Task: estimate the GAM result for a neutral V_Zn center (11-fold site) in rhombohedral Zn3Ca2Sr2 (#166) (28-atom cell, from the pure elements) (remark: doubtful: it includes the strain energy of another functional's geometry).
Answer: formation energy 0.49 eV

Q: What does DFT-PBEsol give for L12 CrPt3 (Pm-3m) (+3% biaxial strain in the (110) plane)?
A: The near-Fermi-level density of states (DOS, window half-width ≈ 0.2 eV) is 1.264 states/eV per atom, the avg. Fermi velocity v_F is 3.041 10⁵ m/s, the spin polarization around the Fermi energy is 57.10 %, the highest spin moment of any atom is 2.736 μ_B, the magnetocrystalline anisotropy energy E_MCA (positive favors an easy axis) is 0.590 meV per atom and the magnetocrystalline anisotropy energy density (positive for an easy axis) is 6.322 MJ/m³.
In experiments on unstrained CrPt3 (Pm-3m), the ordered moment is 2.22 μB (for Cr, 300 K, ordered alloy).

Task: estimate the DFT-r2SCAN result for orthorhombic Cm(SO4)F (#62).
Answer: energy above the convex hull 0.0 meV per atom, cohesive energy of the solid 5.33 eV per atom, crystallographic density D_x 5.98 g/cc, total magnetic moment 0.00 μB per formula unit and formation energy per atom including spin-orbit coupling -2.608 eV per atom

Task: estimate the MS2 result for trigonal AlInBP3 (#156) (remark: doubtful: it includes the strain energy of another functional's geometry).
Answer: enthalpy of formation -0.16 eV per atom

Task: estimate the DFT-r2SCAN result for tetragonal Pt9Y2Ge (#123).
Answer: reflectivity at 450 nm 61 %, reflectivity at 550 nm 55 %, reflectivity at 633 nm 54 % and reflectivity at 650 nm 54 %

Task: estimate the DFT-r2SCAN result for the (010) monoclinic RhScLa2O6 surface (#14) (top layer 2 O, then La, from the bulk band edges).
Answer: CBM depth below vacuum 2.65 eV

Task: estimate the r²SCAN+U result for Ba3CrNp2O9 (Cm).
Answer: first-neighbor distance r(Cr–O) 1.99 Å, first-neighbor distance r(Np–O) 2.12 Å and first-neighbor distance r(Ba–O) 2.93 Å

Task: estimate the MACE-MPA-0 (machine-learned potential) result for Fe3AlN4 (R3m).
Answer: G_VRH 47.75 GPa, Young's modulus (Voigt–Reuss–Hill average) 126.0 GPa, c11 224.3 GPa, c12 115.8 GPa, c13 58.02 GPa and c33 166.4 GPa

Task: estimate the DFT-r2SCAN result for cubic Sn3MgBa4O12 (#229).
Answer: electric field gradient asymmetry η at the tin nucleus 0.00

Q: What does r²SCAN shifted to the HSE06 gap give for In3VO7 (Cmcm)?
A: The optical absorption edge at 1 μm⁻¹ (direct transitions only) is 3.03 eV, the theoretical absorption onset relative to the band gap is 0.37 eV, the optical absorption edge at 10 μm⁻¹ (direct transitions only) is 3.27 eV, the absorption coefficient at 589 nm from direct transitions is 0.00 per μm and the limiting efficiency of a 0.5-micrometre-thick solar cell based on the direct absorption spectrum is 4.0 %.

Task: estimate the r²SCAN+rVV10 with HSE06 band edges result for trigonal HfS2(0001) with a trigonal CdAs2O6(10-11) overlayer.
Answer: valence band offset ΔE_v (positive if lower in HfS2) -2.25 eV and conduction band offset ΔE_c (positive if lower in HfS2) 0.12 eV

Task: estimate the HSE06+SOC result for negative charge carriers (e⁻) in monoclinic AgNbP2O8 (#12).
Answer: maximum PF/τ at 300 K 12 ×10¹⁰ W/(m K² s), maximum PF/τ at 600 K 25 ×10¹⁰ W/(m K² s) and maximum PF/τ at 900 K 31 ×10¹⁰ W/(m K² s)